| formula | symmetry | case | functional | lattice thermal conductivity along c at 300 K by the Boltzmann equation in HSE06 [W/(m K)] |
|---|---|---|---|---|
| InGa6N7 | I-4m2 | temperature: 300 | HSE | 63.95 |
| MgGaAlSiN4 | I-4 | temperature: 300 | HSE | 68.19 |
| wadeite-type Rb2TiSi3O9 | - | temperature: 300 | HSE | 3.23 |
| ZnAl2GeN4 | Pmn2_1 | temperature: 300 | HSE | 76.31 |
| K2PdAs2 | Cmcm | temperature: 300 | HSE | 0.84 |
| germanium ditelluride | I-42d | temperature: 300 | HSE | 1.64 |